PBEsol+DMFT predicts that the (010) surface of Ta3Mo (P21/m) (9.2 Å film) has a Sommerfeld coefficient γ of 8.560 mJ/(mol K²).

PBEsol+DMFT gives TiMo₂SiC₂ (P6₃/mmc) a Sommerfeld coefficient γ of 9.012 mJ/(mol K²).

PBEsol+DMFT predicts that CaLaCo₄As₄ (P4/mmm) has a Sommerfeld coefficient γ of 66.59 mJ/(mol K²).

PBEsol+DMFT predicts that Ti₂VCN₂ (I4/mmm) has a Sommerfeld coefficient γ of 7.692 mJ/(mol K²).